W2Pt4NiSi5 (Pm, no. 6) | SevenNet-l3i5 (machine-learned potential) | unit cell volume: 178.9 Å³ | number of formula units Z: 1
La2MgIn9 (P-3m1, no. 164) | r²SCAN | unit cell volume (Z = 1): 316.4 Å³ | volume per atom: 26.37 Å³
ScMg5 (Cmmm) | r²SCAN | unit cell volume: 273.1 Å³ | number of atoms in the cell: 12 | volume per atom: 22.76 Å³
NbCdI4 (C2/m, no. 12) | r2SCAN+D3(BJ) (remark: doubtful: the cells may be in different spin or electronic states, so their differences needn't come from the stated change) | unit cell volume: 404.8 Å³ | number of formula units Z: 2